PET-MAD-S 1.6 (machine-learned potential) predicts that Mg5LaAg4 [P4/mmm] (remark: without LO-TO splitting) has a top zone-centre optical mode of 252 1/cm.
r2SCAN predicts that Y<sub>3</sub>AgIn<sub>3</sub> [C2/m, No. 12] has an ω<sub>p</sub> of 2.35 eV, an RMS Fermi velocity of 3.06 ×10⁵ m/s, a figure of merit ρ<sub>0λ</sub> of 30.6 ×10⁻¹⁶ Ω m², a plasma frequency along the direction where it is lowest of 1.87 eV, a largest principal plasma frequency of 2.94 eV and a resistivity × MFP along the best axis of 21.9 ×10⁻¹⁶ Ω m².